First-principles data

Ca-Pd-Ag compound Ca4PdAg3 (No. 123) by DFT-r2SCAN => Pd 4d PDOS per atom integrated over occupied states 9.7, Pd 4d-band center vs. EF (occupied states) -2.81 eV, Ag 4d PDOS per atom integrated over occupied states 9.9, Ag 4d-band center vs. EF (occupied states) -5.08 eV
chalcopyrite BeGeAs2, electron carriers by r²SCAN + spin-orbit coupling (remark: The undoped crystal's own electrons and holes change the coefficient by 10 μV/K or more up to 10¹⁸ per cm³ at 900 K, and the second set's often at heavier doping and lower temperature too. Those values hang on the gap, and on giving electrons and holes the same relaxation time. r2SCAN usually makes a gap too narrow. HSE06 gives these bands a gap of 1.19 eV) => (S²σ/τ)_max at T = 300 K subject to abs(S) ≥ 100 μV/K 4.8 ×10¹⁰ W/(m K² s), (S²σ/τ)_max at T = 600 K subject to abs(S) ≥ 100 μV/K 25 ×10¹⁰ W/(m K² s)
LiNdGeO4 (No. 60) by DFT-r2SCAN (remark: 4f levels left out) => computed minimum vertical gap between the valence and conduction bands 5.02 eV
Pt-Au-Sn compound Pt3AuSn6 (No. 166) by DFT-r2SCAN => Sn 5p PDOS per atom integrated over occupied states 2.5, Sn 5p-band center vs. EF (occupied states) -3.91 eV
Li-La-Pr-Ga compound Li2La2Pr4Ga (No. 107) by DFT-r2SCAN (remark: 4f moments left out) => maximum local magnetic moment 0.16 μB, saturation magnetization 0.00 T, spin polarization ratio at the Fermi energy (absolute value) 0.00 %
indium gallium aluminum antimonide InGaAlSb3 (No. 44), at T = 300 K by r²SCAN+rVV10 => κ_lat 14 W/(m K), isotopically pure lattice thermal conductivity 15 W/(m K), κ_lat (grain size 100 nm) 5.6 W/(m K), phonon thermal diffusivity 11 mm²/s, CV 1.28 MJ/(m³ K), heat-capacity-weighted phonon–phonon linewidth in per cent of frequency 0.57
FeIrO4 (I41md) by DFT-HSE06 => frequency of the highest optical mode at Γ calculated with the HSE06 hybrid functional, neglecting LO–TO splitting 781 cm⁻¹
Sc-Co-Pd compound Sc2CoPd (No. 123) by rMS-RPBEl => DOS within ~0.2 eV of EF 0.397 states/eV per atom, average Fermi velocity 6.345 10⁵ m/s, spin polarisation near the Fermi level 30.65 %, highest spin magnetic moment among all atomic sites 1.291 μB
Sr-Sc-Ag compound Sr2ScAg3 (No. 123) by DFT-r2SCAN => bulk resistivity × MFP, c direction 19.48 10⁻¹⁶ Ω m²
potassium thallium tin chloride K2Tl2SnCl6 (No. 12) by DFT-r2SCAN => band gap Eg neglecting spin-orbit coupling (r2SCAN) 3.00 eV
HfNbMoZn (P4mm) by DFT-r2SCAN => ⟨ε2^inter⟩ (800–2500 nm) 36
Ca2MnWO6 (R3) by r²SCAN+U => antiferromagnetic ordering temperature 5.5 K, TMF 10 K, Weiss temperature -34 K, magnon band width 2.3 meV, maximum spin-wave velocity 1.6 km s⁻¹, lowest magnon velocity 0.52 km s⁻¹ [lab value: Ca2MnWO6 (B-site ordered perovskite, P21/c): Néel temperature 16 K]
GdLa2O4Cl (P4/mmm) by DFT-PBEsol => hole effective mass (harmonic mean over directions) 1.512 m₀, elastic constant C11 155.4 GPa, elastic constant C12 56.66 GPa, elastic constant C13 19.99 GPa, elastic constant C33 72.72 GPa, elastic constant C44 -3.40 GPa
a-(Ta2O5)0.587(TeO2)0.413 by r²SCAN+rVV10 (remark: a learned potential made the glass) => ε∞ 4.30, zero-frequency dielectric constant 20.2
calcium cadmium telluride Ca2CdTe3 (No. 9) by G0W0 with spin-orbit coupling => computed VBM–CBM gap 3.4 eV
RbIn3Cr2O8(OH)6 (No. 166), electron carriers by r²SCAN + spin-orbit coupling (remark: The electrons are so heavy that they may hop rather than move in bands, which the calculation assumes) => peak τ-scaled power factor σS²/τ at 300 K 9.8 ×10¹⁰ W/(m K² s), peak τ-scaled power factor σS²/τ at 600 K 9.6 ×10¹⁰ W/(m K² s), peak τ-scaled power factor σS²/τ at 900 K 8.1 ×10¹⁰ W/(m K² s)